PBEsol+DMFT at 600 K with a fixed double counting, paramagnetic run on V₂LiS₄ (C2/m), double counting: fixed, kelvin: 600 finished: DMFT gap in the paramagnetic phase = 0.0 eV, m*/m_band (DMFT) = 2.1, Sommerfeld coefficient γ per formula unit from DMFT = 43.0 mJ/(mol K²), largest long-lived local moment along one axis in paramagnetic DMFT = 1.0 μ_B, maximum DMFT instantaneous local moment √⟨m_z²⟩ = 2.00 μ_B
MACE-MPA-0 (machine-learned potential) run on Si2GeN4 (Imma) finished: formation energy per atom = -0.63 eV per atom
r2SCAN run on AlLa (Pm3̄m) finished: rigidity modulus = 32 GPa, Young modulus = 79 GPa
PBEsol run on GaIn₃Se₃S, freestanding sheet, ε_biax = -0.75% in plane (remark: doubtful) finished: electron affinity = 4.36 eV
r2SCAN+rVV10 run on Ti3SnH (Pm-3m) finished: mean atomic volume = 14.3 A^3/atom
r2SCAN run on Heusler MnNi₂Sb (Fm3̄m) finished: largest local moment = 3.86 μ_B, net magnetization = 0.92 T, absolute value of the spin polarization at EF = 20 %, energy of the lowest non-ferromagnetic order relative to the ferromagnetic state = 8 meV per magnetic atom [expt.: saturation moment per atom = 0.88 μB (L2_1)]
r2SCAN run on ScHO (R-3m) finished: total magnetic moment per atom = 0.00 μ_B/atom
r2SCAN run on ZnMnSr₂Sb₂F₂ (P4̄m2) finished: m*_DOS,e = 0.84 m0, smallest principal value of the conduction-band effective mass tensor = 0.36 m0, largest principal value of the conduction-band effective mass tensor = 2.72 m0, energy separation to the next conduction band at the CBM = 0.04 eV, hole DOS mass = 1.01 m0, hole effective mass in the lightest direction = 0.24 m0